Computed values

Task: estimate the DFT (LDA) result for CrB-type vanadium monoboride (Cmcm, orthorhombic).
Answer: unit cell volume 69.35 Å³ and number of formula units Z 4

Q: What does DFT-PBEsol give for Nb5Cr intermetallic (Cmmm, orthorhombic)?
A: The unit cell volume is 197.9 Å³ and the number of atoms in the cell is 12.